Calculated properties

Crystal & Space group & Method & Result \\
\hline
Sr2CaInN & P4/mmm & r2SCAN+rVV10 & ε″ (interband, 3 eV) 8.6; ε″ (interband, 5 eV) 5.0 \\
Ca3Pt & Cmcm & r2SCAN+rVV10 & ε″ (interband, 3 eV) 3.4; ε″ (interband, 5 eV) 4.4 \\
V4W3Ru2 & P-3m1 & DFT (r2SCAN) & ε″ (interband, 0.5 eV) 133; ε″ (interband, 0.75 eV) 65; ε″ (interband, 1 eV) 46; ε″ (interband, 1.25 eV) 40; ε″ (interband, 1.5 eV) 36; ε″ (interband, 2 eV) 35 \\
Sr2Au3Al4Ge & P-4m2 & DFT (r2SCAN) & ε″ (interband, 3 eV) 9.0; ε″ (interband, 5 eV) 4.9 \\
V2IrC & R-3m & DFT (r2SCAN) & ε″ (interband, 3 eV) 17; ε″ (interband, 5 eV) 13 \\
Mg4Rh2Cu & R-3m & DFT (r2SCAN) & ε″ (interband, 3 eV) 7.5; ε″ (interband, 5 eV) 3.4 \\
ScIrAl5 & P4/mmm & DFT (r2SCAN) & ε″ (interband, 3 eV) 13; ε″ (interband, 5 eV) 9.4 \\
Sr2Rh2Ge & Fdd2 & DFT (r2SCAN) & ε″ (interband, 0.5 eV) 44; ε″ (interband, 0.75 eV) 36; ε″ (interband, 1 eV) 23; ε″ (interband, 1.25 eV) 16; ε″ (interband, 1.5 eV) 16; ε″ (interband, 2 eV) 14 \\